formula, space group, functional, unit cell volume (Z = 4) [Å³], volume per atom [Å³]
CuP₁₅ (copper phosphide), "P2₁/c, No. 14", HSEsol, 1382, 21.60